Computed values

crystal & space group & case & method & result & observed \\
\hline
SrPd$_2$F$_{11}$ & I4/mcm & - & DFT (r2SCAN) & energy above hull (E$_{hull}$) 32 meV/atom; cohesive energy 3.34 eV/atom; electronic DOS g(E$_F$) 0.71 per eV per atom; band value of the electronic specific heat coefficient 23.4 mJ/(mol K²); density 3.99 g/cm³ & - \\
VC & Cmcm & - & PBEsol+DMFT & Sommerfeld coefficient γ 2.848 mJ/(mol K²) & VC (Fm-3m): Sommerfeld coefficient = 3.14 mJ/(mol K²) (nearly stoichiometric, composition closest to 1:1) \\
SrBi$_2$Te$_4$ & R$\bar{3}$m & - & r2SCAN+rVV10 & heat capacity C$_v$ at 50 K 106.4 J/(mol K); heat capacity C$_v$ at 100 K 151.2 J/(mol K); heat capacity C$_v$ at 200 K 168.0 J/(mol K); heat capacity C$_v$ at 298 K 171.5 J/(mol K); heat capacity C$_v$ at 600 K 173.6 J/(mol K); heat capacity C$_v$ at 1000 K 174.3 J/(mol K) & - \\
Sc$_6$Zn$_3$Ga & P2$_1$/m & - & DFT (r2SCAN) & energy above hull (E$_{hull}$) 58 meV/atom; cohesive energy 3.50 eV/atom; electronic DOS g(E$_F$) 0.81 per eV per atom; band value of the electronic specific heat coefficient 19.2 mJ/(mol K²); density 4.51 g/cm³ & - \\
Sr$_2$ScNbO$_6$ & P2$_1$/c & - & r2SCAN, harmonic, at constant volume & isochoric heat capacity at 298 K from r2SCAN harmonic lattice dynamics 201 J/(mol K) & - \\
Sr$_3$Mn$_2$WO$_9$ & P$\bar{3}$m1 & - & r2SCAN+U & energy above hull (E$_{hull}$) 0.0 meV/atom; electronic DOS g(E$_F$) 0.02 per eV per atom; band value of the electronic specific heat coefficient 0.9 mJ/(mol K²); density 6.33 g/cm³; D(E$_F$) with spin-orbit interaction 0.03 per eV per atom & - \\
ScTiCoNi & F$\bar{4}$3m & - & DFT (r2SCAN) & energy above hull (E$_{hull}$) 113 meV/atom; cohesive energy 4.85 eV/atom; electronic DOS g(E$_F$) 0.97 per eV per atom; band value of the electronic specific heat coefficient 9.16 mJ/(mol K²); density 6.01 g/cm³ & - \\
NbW & P4/nmm & - & DFT (r2SCAN) & lowest optical phonon frequency at Γ (imaginary shown as negative) 132.2 cm-1; average linear thermal expansion coefficient at 300 K 5.472 ×10⁻⁶ K⁻¹; thermodynamic Grüneisen parameter γ$_{th}$ at 300 K 1.666; isobaric heat capacity C$_p$ at T = 300 K 48.16 J/(mol K); S(298.15 K) 63.32 J/(mol K) & - \\
AuGaSn$_3$ & C2/c & - & DFT (r2SCAN) & energy above hull (E$_{hull}$) 123 meV/atom; cohesive energy 3.18 eV/atom; electronic DOS g(E$_F$) 0.42 per eV per atom; band value of the electronic specific heat coefficient 4.95 mJ/(mol K²); density 8.59 g/cm³; formation enthalpy with spin-orbit coupling 0.019 eV/atom & - \\
Sc3Zr2Zn & P4/mmm & - & DFT (r2SCAN) & energy above hull (E$_{hull}$) 45 meV/atom; cohesive energy 4.27 eV/atom; electronic DOS g(E$_F$) 0.83 per eV per atom; band value of the electronic specific heat coefficient 11.70 mJ/(mol K²); density 4.81 g/cm³ & - \\
Hg2Cd2SeTe3 & Fmm2 & - & DFT (r2SCAN) & lowest optical phonon frequency at Γ (imaginary shown as negative) 20.78 cm-1; average linear thermal expansion coefficient at 300 K 5.510 ×10⁻⁶ K⁻¹; thermodynamic Grüneisen parameter γ$_{th}$ at 300 K 0.589; isobaric heat capacity C$_p$ at T = 300 K 195.68 J/(mol K); S(298.15 K) 400.96 J/(mol K) & - \\
MoAl5 & P-62m & - & PBEsol+DMFT & Sommerfeld coefficient γ 8.658 mJ/(mol K²) & - \\
ordered TiIn$_{0.5}$Ga$_{0.5}$ (110) & P4/mmm & 4.1 Å thick layer & PBEsol+DMFT & Sommerfeld coefficient γ 39.52 mJ/(mol K²) & - \\
ordered In$_{0.75}$Ga$_{0.25}$Sb & P$\bar{4}$3m & - & r2SCAN+rVV10, harmonic & edge wavenumber ratio ν$_{high}$/ν$_{low}$ for the first gap in the r2SCAN lattice vibration spectrum (1 in the absence of a gap) 1; E$_{ZPE}$ (r2SCAN) 23.1 meV/atom; S$_{vib}$(298 K, r2SCAN) 84.6 J/(mol K) & - \\
Pd$_{14}$CuGe & Amm2 & - & DFT (r2SCAN) & energy above hull (E$_{hull}$) 41 meV/atom; cohesive energy 4.16 eV/atom; electronic DOS g(E$_F$) 1.15 per eV per atom; band value of the electronic specific heat coefficient 43.5 mJ/(mol K²); density 11.45 g/cm³ & - \\
pyrochlore Dy$_2$Ti$_2$O$_7$ & - & - & DFT (r2SCAN) & S$_{vib}$(50 K) 30 J/(mol K); S$_{vib}$(100 K) 75 J/(mol K); S$_{vib}$(200 K) 165 J/(mol K); S$_{vib}$(298 K) 243 J/(mol K); S$_{vib}$(600 K) 409 J/(mol K); S$_{vib}$(1000 K) 543 J/(mol K) & - \\
Li$_3$TaO$_4$ & I$\bar{4}$3m & - & r2SCAN, harmonic & edge wavenumber ratio ν$_{high}$/ν$_{low}$ for the first gap in the r2SCAN lattice vibration spectrum (1 in the absence of a gap) 1.12; E$_{ZPE}$ (r2SCAN) 70.9 meV/atom; S$_{vib}$(298 K, r2SCAN) 133.6 J/(mol K) & - \\
Sn$_2$VS$_4$Te$_2$ & Cm & - & PBEsol+DMFT & Sommerfeld coefficient γ 12.249 mJ/(mol K²) & - \\
BaSrTa2O7 & Immm & - & DFT (r2SCAN) & S$_{vib}$(50 K) 22 J/(mol K); S$_{vib}$(100 K) 74 J/(mol K); S$_{vib}$(200 K) 175 J/(mol K); S$_{vib}$(298 K) 255 J/(mol K); S$_{vib}$(600 K) 424 J/(mol K); S$_{vib}$(1000 K) 558 J/(mol K) & - \\
Ca$_2$Au$_3$Zn$_4$In & P$\bar{4}$m2 & - & DFT (r2SCAN) & energy above hull (E$_{hull}$) 45 meV/atom; cohesive energy 2.76 eV/atom; electronic DOS g(E$_F$) 0.45 per eV per atom; band value of the electronic specific heat coefficient 10.7 mJ/(mol K²); density 8.54 g/cm³; formation enthalpy with spin-orbit coupling -0.505 eV/atom & - \\
Sc$_3$Pd$_4$Cu & R$\bar{3}$m & - & DFT (r2SCAN) & energy above hull (E$_{hull}$) 52 meV/atom; cohesive energy 4.81 eV/atom; electronic DOS g(E$_F$) 0.61 per eV per atom; band value of the electronic specific heat coefficient 11.52 mJ/(mol K²); density 7.80 g/cm³ & - \\
TiRh$_5$ & Cmmm & - & DFT (r2SCAN) & energy above hull (E$_{hull}$) 23 meV/atom; cohesive energy 5.75 eV/atom; electronic DOS g(E$_F$) 1.05 per eV per atom; band value of the electronic specific heat coefficient 14.88 mJ/(mol K²); density 11.2 g/cm³ & - \\
Ag2Cl2F & Cc & - & DFT (r2SCAN) & energy above hull (E$_{hull}$) 36 meV/atom; cohesive energy 2.64 eV/atom; electronic DOS g(E$_F$) 0.53 per eV per atom; band value of the electronic specific heat coefficient 6.30 mJ/(mol K²); density 5.04 g/cm³ & - \\
La2InTe & Pmmm & - & r2SCAN+rVV10 & energy above hull (E$_{hull}$) 102 meV/atom; cohesive energy 4.56 eV/atom; electronic DOS g(E$_F$) 0.69 per eV per atom; band value of the electronic specific heat coefficient 6.48 mJ/(mol K²); density 6.28 g/cm³; formation enthalpy with spin-orbit coupling -1.158 eV/atom & - \\
Co$_2$NiGa$_8$ & Cmmm & - & DFT (r2SCAN) & energy above hull (E$_{hull}$) 67 meV/atom; cohesive energy 3.52 eV/atom; electronic DOS g(E$_F$) 0.48 per eV per atom; band value of the electronic specific heat coefficient 12.5 mJ/(mol K²); density 7.10 g/cm³ & - \\
EuBrCl$_2$ & Pm & - & r2SCAN+rVV10 & energy above hull (E$_{hull}$) 80 meV/atom; cohesive energy 3.81 eV/atom; electronic DOS g(E$_F$) 0.58 per eV per atom; band value of the electronic specific heat coefficient 5.52 mJ/(mol K²); density 4.79 g/cm³ & - \\
Hf$_6$ZnGa & P4/mmm & - & DFT (r2SCAN) & energy above hull (E$_{hull}$) 84 meV/atom; cohesive energy 5.48 eV/atom; electronic DOS g(E$_F$) 0.86 per eV per atom; band value of the electronic specific heat coefficient 16.16 mJ/(mol K²); density 12.69 g/cm³; formation enthalpy with spin-orbit coupling -0.161 eV/atom & - \\
K2TlSeS & P21/m & - & r2SCAN+rVV10 & energy above hull (E$_{hull}$) 49 meV/atom; cohesive energy 2.96 eV/atom; electronic DOS g(E$_F$) 0.10 per eV per atom; band value of the electronic specific heat coefficient 1.20 mJ/(mol K²); density 4.17 g/cm³; formation enthalpy with spin-orbit coupling -0.957 eV/atom & - \\
Mn$_2$CrSe$_6$ & C2/m & - & r2SCAN+rVV10 & energy above hull (E$_{hull}$) 7 meV/atom; cohesive energy 3.67 eV/atom; electronic DOS g(E$_F$) 0.27 per eV per atom; band value of the electronic specific heat coefficient 5.67 mJ/(mol K²); density 5.51 g/cm³ & - \\
LaAgAs & P63/mmc & - & DFT (r2SCAN) & energy above hull (E$_{hull}$) 305 meV/atom; cohesive energy 4.14 eV/atom; electronic DOS g(E$_F$) 0.81 per eV per atom; band value of the electronic specific heat coefficient 5.73 mJ/(mol K²); density 7.44 g/cm³ & - \\
CeIr2Sn2 & P4/nmm & - & DFT (r2SCAN) & energy above hull (E$_{hull}$) 29 meV/atom; cohesive energy 5.58 eV/atom; electronic DOS g(E$_F$) 0.53 per eV per atom; band value of the electronic specific heat coefficient 6.20 mJ/(mol K²); density 11.71 g/cm³; formation enthalpy with spin-orbit coupling -0.618 eV/atom & - \\
SnSb3Te6 & Cm & - & r2SCAN+rVV10 & energy above hull (E$_{hull}$) 3 meV/atom; cohesive energy 2.84 eV/atom; electronic DOS g(E$_F$) 0.31 per eV per atom; band value of the electronic specific heat coefficient 7.3 mJ/(mol K²); density 6.39 g/cm³; formation enthalpy with spin-orbit coupling -0.147 eV/atom & - \\